When α-quartz-type gallium arsenate (P3_121, no. 152) is calculated with revPBE+D3, the unit cell volume (Z = 3) is 247.9 Å³ and the volume per atom is 13.77 Å³.

When zinc aluminate spinel is calculated with r2SCAN+D4, the unit cell volume (Z = 8) is 523.0 Å³.

When tetragonal Na3PS4 (P-421c) is calculated with MS2, the unit cell volume (Z = 2) is 338.1 Å³ and the volume per atom is 21.13 Å³.

We ran PBE on Pt3Cu3SnSb (Pmm2, no. 25) and found that its unit cell volume is 128.0 Å³ and its number of atoms in the cell is 8.

When SrZnBr4 (I4_1/a, no. 88) is calculated with r2SCAN+rVV10, the unit cell volume (24 atoms) is 708.0 Å³.

We ran PET-OMAD-S (machine-learned potential) on Pb3HgS3Se (R3m, no. 160) and found that its unit cell volume (hexagonal axes, Z = 3) is 596.0 Å³ and its volume per atom is 24.84 Å³.

We ran r2SCAN on NbRu3C (Pm-3m, no. 221) and found that its unit cell volume is 65.45 Å³ and its number of atoms in the cell is 5.

We ran r2SCAN+rVV10 on LaWO5 (P2_1/c, no. 14) and found that its unit cell volume is 444.1 Å³ and its number of formula units Z is 4.